Sm4N2S3 (C2/m) was studied in r2SCAN + SOC, where its undoped Seebeck coefficient (best conducting, 900 K) equals -588 μV/K, its undoped Seebeck coefficient (second, 900 K) equals 982 μV/K and its undoped Seebeck coefficient (third, 900 K) equals -633 μV/K. Within Boltzmann equation in PET-MAD, on a structure that the potential relaxed and DFT didn't, ZnBe2S3 (Imm2) (temperature: 300) is found to have a share of the lattice thermal conductivity that is tunnelling between modes at 300 K by the Boltzmann equation in a learned potential of 0.35 %, a share of the heat-carrying phonons' scattering that is by four-phonon collisions at 300 K by the Boltzmann equation in a learned potential of 5.5 %, a free path beyond which half of the heat is carried at 300 K by the Boltzmann equation in a learned potential of 302.6 nm, a lattice thermal conductivity along a at 300 K by the Boltzmann equation in a learned potential of 26.78 W/(m K), a lattice thermal conductivity along b at 300 K by the Boltzmann equation in a learned potential of 35.43 W/(m K) and a lattice thermal conductivity along c at 300 K by the Boltzmann equation in a learned potential of 28.67 W/(m K). Within DFT (r2SCAN), Cs3LiTh2S6 (C2/m) is found to have a r2SCAN gap without the coupling of 3.05 eV. Within r2SCAN+rVV10, Ba4Pd (I4/mmm) is found to have a daylight through a 10 nm film of 49 %, a width of hyperbolic range of 0.00 eV and a mean interband ε2 from 800 to 2500 nm of 25. Within DFT (r2SCAN), Cu2B2SeS3 (C2) is found to have a mean on site force constant (Cu) of 85 N/m, a mean on site force constant (B) of 205 N/m, a mean on site force constant (Se) of 217 N/m and a mean on site force constant (S) of 226 N/m. Nitrogen diffusion via vacancies in ScHfN2 (R-3m) (path: the easiest) was studied in r2SCAN on a learned potential's paths, where its migration barrier equals 4.28 eV. Vanadium at the titanium position in TiGeO4 (Cmmm) (at the chemical potential limit most favorable to the defect) was studied in r2SCAN with HSE06 band edges, where its formation energy with Fermi level at valence band top (charge +1) equals -1.73 eV, its formation energy with Fermi level at valence band top (charge 0) equals -0.03 eV and its formation energy with Fermi level at valence band top (charge -1) equals 2.37 eV. Ba3MgRh2O9 (P63/mmc) (absolute temperature 600 K) was studied in DFT (r2SCAN), where its frequency below which heat is carried in 100 nm grains (50%) equals 61 cm-1 and its frequency below which heat is carried in 100 nm grains (90%) equals 227 cm-1. Within r2SCAN+rVV10 shifted to the HSE06 gap, LiRaP (Pnma) is found to have a calculated onset above band gap of 0.28 eV, an onset of direct absorption at 10 per μm of 2.09 eV, a direct absorption at 589 nm of 11 per μm and an efficiency of an ideal solar cell 0.5 μm thick by direct absorption of 22.0 %. The Li_Mg defect in MgGa2SnAs4 (I-42m) was studied in r2SCAN+rVV10 with HSE06 band edges, where its transition level above valence band (0/-1) equals 0.03 eV and its transition level below conduction band (0/-1) equals 1.14 eV. Sc3ZrNi2 (Pmc21) was studied in DFT (r2SCAN), where its wavelength (dip in reflectance) equals 460 nm and its reflectance (dip in reflectance) equals 45 %. Within DFT (LDA), Cs2Li4Br5Cl (I-42m) (at 0.5 GPa) is found to have a volume of 26 Å³ per atom. Within DFT (r2SCAN), MgBe2N2 (P-3m1) is found to have an elastic constant (C11) of 465 GPa, an elastic constant (C12) of 66.2 GPa, an elastic constant (C13) of 70.0 GPa, an elastic constant (C33) of 440 GPa, an elastic constant (C44) of 171 GPa and an elastic constant (C14) of -38.3 GPa. strontium carbide (SrC2) (C2/m) was studied in DFT (r2SCAN), where its distance to the next valence band equals 0.05 eV. N-type carriers in indium(I) chloride (InCl) (Cmcm) was studied in r2SCAN + SOC, where its Seebeck coefficient at 300 K (doping 1e+18 per cm³) equals -463 μV/K, its Seebeck coefficient at 300 K (doping 1e+19 per cm³) equals -272 μV/K, its Seebeck coefficient at 300 K (doping 1e+20 per cm³) equals -112 μV/K and its Seebeck coefficient at 300 K (doping 1e+21 per cm³) equals -30 μV/K. Within DFT (LDA), Sc3Hf4NbN8 (P4/mmm) is found to have a formation energy of -2.2 eV per atom.